First-principles data

At the r2SCAN+rVV10 with HSE06 band edges level, Pnma TiSi(110) on P21/c La2SiO5(10-1) (remark: this method failed a lab check: a barrier's change between two metals on one substrate) shows an electron barrier of 2.21 eV and a hole barrier of 4.03 eV. At the r2SCAN+rVV10 with HSE06 band edges level, the bcc Mo(100)/tetragonal Sr4As2O(001) contact (remark: this method failed a lab check: a barrier's change between two metals on one substrate) shows an electron barrier of 0.0734 eV and a hole barrier of 1.67 eV. At the r2SCAN+rVV10 with HSE06 band edges level, the cubic Fe4N(110)/cubic La2Hf2O7(110) contact (remark: this method failed a lab check: a barrier's change between two metals on one substrate) shows an electron barrier of 1.76 eV and a hole barrier of 4.15 eV. According to r2SCAN+rVV10 with HSE06 band edges, the cubic TaN(100)/sillenite Bi12GeO20(100) contact (remark: this method failed a lab check: a barrier's change between two metals on one substrate) has an electron barrier of 0.573 eV and a hole barrier of 2.80 eV. At the r2SCAN+rVV10 with HSE06 band edges level, the cubic TaN(100)/cubic NaF(100) contact (remark: this method failed a lab check: a barrier's change between two metals on one substrate) shows an electron barrier of 0.661 eV and a hole barrier of 8.18 eV. According to r2SCAN+rVV10 with HSE06 band edges, P6/mmm YSi2(10-11) on Pnma LaFeO3(100) (remark: this method failed a lab check: a barrier's change between two metals on one substrate) has an electron barrier of 1.06 eV and a hole barrier of 2.60 eV. At the r2SCAN with HSE06 band edges level, the WC–Ge(110) interface (remark: this method failed its lab check) shows an electron barrier of 0.46 eV and a hole barrier of 0.20 eV. At the r2SCAN+rVV10 with HSE06 band edges level, P4/mmm NbRu(101) on P-3m1 SrMg2As2(0001), fit 2 (remark: this method failed a lab check: a barrier's change between two metals on one substrate) shows an electron barrier of 0.454 eV and a hole barrier of 1.40 eV. At the r2SCAN with HSE06 band edges level, the In–Cd2SeTe(110) interface (remark: this method failed a lab check: a barrier's change between two contacts on one III–V crystal; this method failed a lab check: a barrier's change between two nitrides or other such compounds on Si or Ge) shows an electron barrier of -0.104 eV and a hole barrier of 1.20 eV. According to r2SCAN+rVV10 with HSE06 band edges, the cubic SrHg(100)/cubic InP(100) contact (remark: this method failed a lab check: a barrier's change between two metals on one substrate) has an electron barrier of 0.12 eV and a hole barrier of 1.26 eV. According to r2SCAN+rVV10 with HSE06 band edges, Zn(0001)/ZrO2(001) (tetragonal zirconia type) has an electron barrier of 0.86 eV. At the r2SCAN+rVV10 with HSE06 band edges level, Hf(0001) on HfO2(210) (polar orthorhombic hafnia structure) shows an electron barrier of 1.62 eV. In experiments on Hf on HfO2, the Schottky barrier for electrons is 2.15 eV (passive or anodic film on its parent metal, in electrolyte, internal photoemission). According to r2SCAN+rVV10 with HSE06 band edges, the CsCl-type LiTl(110)/trigonal Se(10-10) contact (remark: this method failed a lab check: a barrier's change between two metals on one substrate) has an electron barrier of 0.90 eV and a hole barrier of 0.68 eV. At the r2SCAN with HSE06 band edges level, the MoSi2–Si(001) interface, with Al segregated at the interface (remark: this method failed its lab check) shows an electron barrier of 0.59 eV and a hole barrier of 0.52 eV. At the r2SCAN+rVV10 with HSE06 band edges level, the hexagonal WN(0001)/orthorhombic MgB4(100) contact (remark: this method failed a lab check: a barrier's change between two metals on one substrate) shows an electron barrier of 1.02 eV and a hole barrier of -0.35 eV.